Computed values

Within r²SCAN, Zr₄CoSi (P4/mcc) is found to have an average volume per atom of 19.0 Å3/atom.
CuFeI₄ (I4̄) was studied in r2SCAN+U+rVV10, where its average volume per atom equals 35.0 Å3/atom.